AlCuTm (space group P-62m) by r2SCAN → lightness in the CIE L*a*b* color space 78, CIE a* 0.00, CIE 1976 b* coordinate 0.00, C*<sub>ab</sub> 1
LuNi4Sn (space group F-43m) by r2SCAN → lightness in the CIE L*a*b* color space 77, CIE a* -2, CIE 1976 b* coordinate -1, C*<sub>ab</sub> 2
HfNi<sub>7</sub> (space group Fm-3m) by r2SCAN → lightness in the CIE L*a*b* color space 79, CIE a* 3, CIE 1976 b* coordinate 3, C*<sub>ab</sub> 5
La2ScRh4As3 (space group P-4m2) by r2SCAN → lightness in the CIE L*a*b* color space 73, CIE a* 3, CIE 1976 b* coordinate -6, C*<sub>ab</sub> 6
AgAl<sub>4</sub>Ca (space group Cmcm) by r2SCAN → lightness in the CIE L*a*b* color space 86, CIE a* 0.00, CIE 1976 b* coordinate -1, C*<sub>ab</sub> 1
CuS<sub>3</sub>SeSn<sub>2</sub> (space group R-3m) by r2SCAN → lightness in the CIE L*a*b* color space 61, CIE a* -1, CIE 1976 b* coordinate 1, C*<sub>ab</sub> 1
As<sub>2</sub>InSr<sub>2</sub> (space group Cmc2<sub>1</sub>) by r²SCAN+rVV10 → lightness in the CIE L*a*b* color space 63, CIE a* 0.00, CIE 1976 b* coordinate -6, C*<sub>ab</sub> 6
Cr<sub>3</sub>Mo<sub>2</sub>W (space group Cmmm) by r2SCAN → lightness in the CIE L*a*b* color space 82, CIE a* -2, CIE 1976 b* coordinate 2, C*<sub>ab</sub> 3
Ti2RhGe2 (space group P4/mbm) by r2SCAN → lightness in the CIE L*a*b* color space 75, CIE a* 2, CIE 1976 b* coordinate -1, C*<sub>ab</sub> 2
Ba<sub>2</sub>In<sub>2</sub>Mg<sub>15</sub> (space group R-3m) by r2SCAN → lightness in the CIE L*a*b* color space 91, CIE a* 0.00, CIE 1976 b* coordinate 0.00, C*<sub>ab</sub> 0.00
Pd<sub>2</sub>PtSc<sub>4</sub> (space group R-3m) by r2SCAN → lightness in the CIE L*a*b* color space 76, CIE a* -1, CIE 1976 b* coordinate 24, C*<sub>ab</sub> 24
B<sub>4</sub>Ru<sub>5</sub>Ti<sub>2</sub> (space group Pbam) by r2SCAN → lightness in the CIE L*a*b* color space 77, CIE a* 0.00, CIE 1976 b* coordinate -2, C*<sub>ab</sub> 2
CuGeTe<sub>4</sub> (space group C2/m) by r²SCAN+rVV10 → lightness in the CIE L*a*b* color space 92, CIE a* -2, CIE 1976 b* coordinate 11, C*<sub>ab</sub> 11
La<sub>3</sub>Sn<sub>4</sub>Zn<sub>4</sub> (space group Immm) by r2SCAN → lightness in the CIE L*a*b* color space 76, CIE a* -1, CIE 1976 b* coordinate -2, C*<sub>ab</sub> 2
FeMnV<sub>2</sub> (space group Fm-3m) by r2SCAN → lightness in the CIE L*a*b* color space 76, CIE a* 0.00, CIE 1976 b* coordinate 1, C*<sub>ab</sub> 1
SrY4In5 (space group P4/mmm) by r2SCAN → lightness in the CIE L*a*b* color space 82, CIE a* 0.00, CIE 1976 b* coordinate -2, C*<sub>ab</sub> 2